DFT results

Compound, Space group, System, Functional, Remark, Result
Cu2CdSnTe3S, Cm, free holes, HSE06+SOC, -, Seebeck coefficient S at T = 600 K and doping concentration 1e+18 cm⁻³ 538 uV/K; Seebeck coefficient S at T = 600 K and doping concentration 1e+19 cm⁻³ 353 uV/K; Seebeck coefficient S at T = 600 K and doping concentration 1e+20 cm⁻³ 185 uV/K; Seebeck coefficient S at T = 600 K and doping concentration 1e+21 cm⁻³ 77 uV/K
Ca3Ni7B2, R-3m, free holes, r2SCAN+SOC, "The undoped crystal's own electrons and holes change the coefficient by 10 μV/K or more up to 10²¹ per cm³ at 300 K, up to 10²¹ at 600 K and up to 10²¹ at 900 K, and the second set's often at heavier doping and lower temperature too. Those values, of which some even have their sign reversed, hang on the overlap, and on giving electrons and holes the same relaxation time. r2SCAN can close a real gap. HSE06 gives these bands no gap", Seebeck coefficient S at T = 600 K and doping concentration 1e+18 cm⁻³ -24 uV/K; Seebeck coefficient S at T = 600 K and doping concentration 1e+19 cm⁻³ -24 uV/K; Seebeck coefficient S at T = 600 K and doping concentration 1e+20 cm⁻³ -23 uV/K; Seebeck coefficient S at T = 600 K and doping concentration 1e+21 cm⁻³ -5 uV/K
RbH2PO4·H2O, P21/c, electrons, HSE06+SOC, -, Seebeck coefficient S at T = 600 K and doping concentration 1e+18 cm⁻³ -494 uV/K; Seebeck coefficient S at T = 600 K and doping concentration 1e+19 cm⁻³ -298 uV/K; Seebeck coefficient S at T = 600 K and doping concentration 1e+20 cm⁻³ -124 uV/K
B3 magnesium selenide, -, n-type carriers, HSE06+SOC, -, Seebeck coefficient S at T = 600 K and doping concentration 1e+18 cm⁻³ -382 uV/K; Seebeck coefficient S at T = 600 K and doping concentration 1e+19 cm⁻³ -194 uV/K; Seebeck coefficient S at T = 600 K and doping concentration 1e+20 cm⁻³ -62 uV/K
AgCuZnGeTe4, I-4, n-type carriers, r2SCAN+SOC, "The undoped crystal's own electrons and holes change the coefficient by 10 μV/K or more up to 10²⁰ per cm³ at 300 K, up to 10²⁰ at 600 K and up to 10²⁰ at 900 K, and the second set's often at heavier doping and lower temperature too. Those values hang on the overlap, and on giving electrons and holes the same relaxation time. r2SCAN can close a real gap. HSE06 gives these bands a gap of 0.19 eV", Seebeck coefficient S at T = 600 K and doping concentration 1e+18 cm⁻³ -12 uV/K; Seebeck coefficient S at T = 600 K and doping concentration 1e+19 cm⁻³ -15 uV/K; Seebeck coefficient S at T = 600 K and doping concentration 1e+20 cm⁻³ -45 uV/K; Seebeck coefficient S at T = 600 K and doping concentration 1e+21 cm⁻³ -53 uV/K
Sr2TaN3, Cmc2_1, free holes, r2SCAN+SOC, -, Seebeck coefficient S at T = 600 K and doping concentration 1e+18 cm⁻³ 782 uV/K; Seebeck coefficient S at T = 600 K and doping concentration 1e+19 cm⁻³ 584 uV/K; Seebeck coefficient S at T = 600 K and doping concentration 1e+20 cm⁻³ 387 uV/K; Seebeck coefficient S at T = 600 K and doping concentration 1e+21 cm⁻³ 197 uV/K
CsOH, Pnma, electrons, r2SCAN+SOC, -, Seebeck coefficient S at T = 600 K and doping concentration 1e+18 cm⁻³ -609 uV/K; Seebeck coefficient S at T = 600 K and doping concentration 1e+19 cm⁻³ -412 uV/K; Seebeck coefficient S at T = 600 K and doping concentration 1e+20 cm⁻³ -225 uV/K; Seebeck coefficient S at T = 600 K and doping concentration 1e+21 cm⁻³ -70 uV/K
BaBi2O6, P-31m, n-type carriers, HSE06+SOC, -, Seebeck coefficient S at T = 600 K and doping concentration 1e+18 cm⁻³ -487 uV/K; Seebeck coefficient S at T = 600 K and doping concentration 1e+19 cm⁻³ -292 uV/K; Seebeck coefficient S at T = 600 K and doping concentration 1e+20 cm⁻³ -122 uV/K
kesterite-type copper zinc silicon selenide, -, free holes, HSE06+SOC, -, Seebeck coefficient S at T = 600 K and doping concentration 1e+18 cm⁻³ 649 uV/K; Seebeck coefficient S at T = 600 K and doping concentration 1e+19 cm⁻³ 452 uV/K; Seebeck coefficient S at T = 600 K and doping concentration 1e+20 cm⁻³ 264 uV/K; Seebeck coefficient S at T = 600 K and doping concentration 1e+21 cm⁻³ 116 uV/K
SrMgGe, Pnma, n-type carriers, r2SCAN+SOC, "The undoped crystal's own electrons and holes change the coefficient by 10 μV/K or more up to 10¹⁹ per cm³ at 600 K and up to 10²⁰ at 900 K, and the second set's often at heavier doping and lower temperature too. Those values hang on the gap, and on giving electrons and holes the same relaxation time. r2SCAN usually makes a gap too narrow. HSE06 gives these bands a gap of 0.35 eV", Seebeck coefficient S at T = 600 K and doping concentration 1e+18 cm⁻³ -152 uV/K; Seebeck coefficient S at T = 600 K and doping concentration 1e+19 cm⁻³ -332 uV/K; Seebeck coefficient S at T = 600 K and doping concentration 1e+20 cm⁻³ -226 uV/K; Seebeck coefficient S at T = 600 K and doping concentration 1e+21 cm⁻³ -113 uV/K
LaAgSeS, R-3m, electrons, r2SCAN+SOC, -, Seebeck coefficient S at T = 600 K and doping concentration 1e+18 cm⁻³ -537 uV/K; Seebeck coefficient S at T = 600 K and doping concentration 1e+19 cm⁻³ -342 uV/K; Seebeck coefficient S at T = 600 K and doping concentration 1e+20 cm⁻³ -173 uV/K; Seebeck coefficient S at T = 600 K and doping concentration 1e+21 cm⁻³ -81 uV/K
CaBi6O4(PO4)4, P-1, n-type carriers, r2SCAN+SOC, -, Seebeck coefficient S at T = 600 K and doping concentration 1e+18 cm⁻³ -725 uV/K; Seebeck coefficient S at T = 600 K and doping concentration 1e+19 cm⁻³ -526 uV/K; Seebeck coefficient S at T = 600 K and doping concentration 1e+20 cm⁻³ -328 uV/K; Seebeck coefficient S at T = 600 K and doping concentration 1e+21 cm⁻³ -131 uV/K
BaAg2TiSe3S, P1, holes, HSE06+SOC, -, Seebeck coefficient S at T = 600 K and doping concentration 1e+18 cm⁻³ 479 uV/K; Seebeck coefficient S at T = 600 K and doping concentration 1e+19 cm⁻³ 284 uV/K; Seebeck coefficient S at T = 600 K and doping concentration 1e+20 cm⁻³ 116 uV/K
KNaGeO3, Pna2_1, free holes, HSE06+SOC, "The holes are so heavy that they may hop rather than move in bands, which the calculation assumes", Seebeck coefficient S at T = 600 K and doping concentration 1e+18 cm⁻³ 814 uV/K; Seebeck coefficient S at T = 600 K and doping concentration 1e+19 cm⁻³ 616 uV/K; Seebeck coefficient S at T = 600 K and doping concentration 1e+20 cm⁻³ 417 uV/K; Seebeck coefficient S at T = 600 K and doping concentration 1e+21 cm⁻³ 217 uV/K
TeOF2, P2_1, n-type carriers, r2SCAN+SOC, -, Seebeck coefficient S at T = 600 K and doping concentration 1e+18 cm⁻³ -692 uV/K; Seebeck coefficient S at T = 600 K and doping concentration 1e+19 cm⁻³ -494 uV/K; Seebeck coefficient S at T = 600 K and doping concentration 1e+20 cm⁻³ -298 uV/K; Seebeck coefficient S at T = 600 K and doping concentration 1e+21 cm⁻³ -123 uV/K
Sr3Al2Si2, Immm, electrons, r2SCAN+SOC, "The undoped crystal's own electrons and holes change the coefficient by 10 μV/K or more up to 10²¹ per cm³ at 300 K, up to 10²¹ at 600 K and up to 10²¹ at 900 K, and the second set's often at heavier doping and lower temperature too. Those values hang on the overlap, and on giving electrons and holes the same relaxation time. r2SCAN can close a real gap. HSE06 gives these bands no gap", Seebeck coefficient S at T = 600 K and doping concentration 1e+18 cm⁻³ -5 uV/K; Seebeck coefficient S at T = 600 K and doping concentration 1e+19 cm⁻³ -5 uV/K; Seebeck coefficient S at T = 600 K and doping concentration 1e+20 cm⁻³ -5 uV/K; Seebeck coefficient S at T = 600 K and doping concentration 1e+21 cm⁻³ -3 uV/K
TiSnO4, I-4m2, n-type carriers, r2SCAN+SOC, -, Seebeck coefficient S at T = 600 K and doping concentration 1e+18 cm⁻³ -665 uV/K; Seebeck coefficient S at T = 600 K and doping concentration 1e+19 cm⁻³ -467 uV/K; Seebeck coefficient S at T = 600 K and doping concentration 1e+20 cm⁻³ -269 uV/K; Seebeck coefficient S at T = 600 K and doping concentration 1e+21 cm⁻³ -82 uV/K
Cu2HgSiTeS3, Cm, n-type carriers, HSE06+SOC, -, Seebeck coefficient S at T = 600 K and doping concentration 1e+18 cm⁻³ -433 uV/K; Seebeck coefficient S at T = 600 K and doping concentration 1e+19 cm⁻³ -249 uV/K; Seebeck coefficient S at T = 600 K and doping concentration 1e+20 cm⁻³ -107 uV/K
Ba2MgAs2, Cmc2_1, n-type carriers, r2SCAN+SOC, -, Seebeck coefficient S at T = 600 K and doping concentration 1e+18 cm⁻³ -512 uV/K; Seebeck coefficient S at T = 600 K and doping concentration 1e+19 cm⁻³ -317 uV/K; Seebeck coefficient S at T = 600 K and doping concentration 1e+20 cm⁻³ -147 uV/K; Seebeck coefficient S at T = 600 K and doping concentration 1e+21 cm⁻³ -65 uV/K
strontium hydroxide, Pnma, free holes, HSE06+SOC, -, Seebeck coefficient S at T = 600 K and doping concentration 1e+18 cm⁻³ 793 uV/K; Seebeck coefficient S at T = 600 K and doping concentration 1e+19 cm⁻³ 595 uV/K; Seebeck coefficient S at T = 600 K and doping concentration 1e+20 cm⁻³ 397 uV/K; Seebeck coefficient S at T = 600 K and doping concentration 1e+21 cm⁻³ 204 uV/K
TlCl2, I41/a, holes, HSE06+SOC, "The holes are so heavy that they may hop rather than move in bands, which the calculation assumes", Seebeck coefficient S at T = 600 K and doping concentration 1e+18 cm⁻³ 788 uV/K; Seebeck coefficient S at T = 600 K and doping concentration 1e+19 cm⁻³ 590 uV/K; Seebeck coefficient S at T = 600 K and doping concentration 1e+20 cm⁻³ 391 uV/K; Seebeck coefficient S at T = 600 K and doping concentration 1e+21 cm⁻³ 193 uV/K
MgHfPd2Bi2, I-42d, electrons, r2SCAN+SOC, "The undoped crystal's own electrons and holes change the coefficient by 10 μV/K or more up to 10¹⁹ per cm³ at 300 K, up to 10²⁰ at 600 K and up to 10²⁰ at 900 K, and the second set's often at heavier doping and lower temperature too. Those values, of which some even have their sign reversed, hang on the overlap, and on giving electrons and holes the same relaxation time. HSE06 gives these bands no gap", Seebeck coefficient S at T = 600 K and doping concentration 1e+18 cm⁻³ 28 uV/K; Seebeck coefficient S at T = 600 K and doping concentration 1e+19 cm⁻³ 14 uV/K; Seebeck coefficient S at T = 600 K and doping concentration 1e+20 cm⁻³ -99 uV/K; Seebeck coefficient S at T = 600 K and doping concentration 1e+21 cm⁻³ -100 uV/K
LBO (LiB3O5), Pna21, electrons, HSE06+SOC, -, Seebeck coefficient S at T = 600 K and doping concentration 1e+18 cm⁻³ -715 uV/K; Seebeck coefficient S at T = 600 K and doping concentration 1e+19 cm⁻³ -518 uV/K; Seebeck coefficient S at T = 600 K and doping concentration 1e+20 cm⁻³ -326 uV/K; Seebeck coefficient S at T = 600 K and doping concentration 1e+21 cm⁻³ -152 uV/K
Ba2YO3F, P4/nmm, holes, HSE06+SOC, -, Seebeck coefficient S at T = 600 K and doping concentration 1e+18 cm⁻³ 754 uV/K; Seebeck coefficient S at T = 600 K and doping concentration 1e+19 cm⁻³ 556 uV/K; Seebeck coefficient S at T = 600 K and doping concentration 1e+20 cm⁻³ 362 uV/K; Seebeck coefficient S at T = 600 K and doping concentration 1e+21 cm⁻³ 191 uV/K